SevenNet-0 (machine-learned potential) predicts that tetragonal CsKNaH<sub>2</sub>F (space group No. 107) has a cell volume (Z = 2) of 288.4 Å³. rev-vdW-DF2 predicts that monoclinic Ge<sub>4</sub>S<sub>2</sub>SeTe (space group No. 6) has a unit cell volume (8 atoms) of 188.4 Å³ and a volume per atom of 23.55 Å³. r²SCAN gives rhombohedral Mg<sub>2</sub>Sc<sub>2</sub>Pt<sub>3</sub> (space group No. 166) a volume of the unit cell (hexagonal axes, Z = 3) of 389.0 Å³. PBEsol gives hexagonal Hf<sub>2</sub>Bi (space group No. 194) a conventional cell volume of 139.7 Å³ and a number of formula units Z of 2. HSE06 gives monoclinic ZrTiVSi<sub>6</sub> (space group No. 8) a unit-cell volume of 256.8 Å³ and a number of formula units Z of 2. HSE06 predicts that cubic AlVO<sub>4</sub> (space group No. 216) has a unit cell volume (24 atoms) of 497.4 Å³ and a volume per atom of 20.73 Å³. r²SCAN gives V10NbW (space group P2/m) a cell volume V of 166.8 Å³, a number of formula units Z of 1 and a volume per atom of 13.90 Å³. r2SCAN+U gives orthorhombic Mn<sub>3</sub>O<sub>4</sub> (space group No. 55) a unit cell volume (14 atoms) of 143.5 Å³. r2SCAN+SOC gives Ta4Mo3 (space group P6/mmm) a volume of the unit cell of 121.9 Å³ and a number of atoms in the cell of 7. r²SCAN gives monoclinic Sc<sub>3</sub>B<sub>4</sub>C (space group No. 8) a cell volume (Z = 14) of 1198 Å³. TM gives YCoP2 (space group I-4m2) a unit cell volume (Z = 2) of 128.8 Å³ and a volume per atom of 16.10 Å³. vdW-DF3-opt2 gives hexagonal GeSb<sub>2</sub>Te<sub>4</sub> (space group No. 166) a unit cell volume (hexagonal axes) of 649.3 Å³ and a number of formula units Z of 3. PBE gives HfZrO<sub>4</sub> (space group No. 88) a volume of the unit cell (24 atoms) of 273.2 Å³. SevenNet-l3i5 (machine-learned potential) predicts that triclinic K<sub>6</sub>B<sub>2</sub>Sb<sub>3</sub>As (space group No. 1) has a unit cell volume (12 atoms) of 422.2 Å³ and a volume per atom of 35.18 Å³. r2SCAN+U predicts that trigonal SrMn(AsO<sub>4</sub>)<sub>2</sub> (space group No. 147) has a volume of the conventional unit cell (12 atoms) of 152.3 Å³. r²SCAN gives Mg6PtO8 (space group Pmmm) a volume of the unit cell (15 atoms) of 151.8 Å³.